Computed values

LaSi2 [P6/mmm], spin-orbit: if heavy | isotropic Eliashberg theory in r2SCAN | superconducting temperature by isotropic Eliashberg theory in r2SCAN, with any correction for spin-orbit coupling: 12.7 K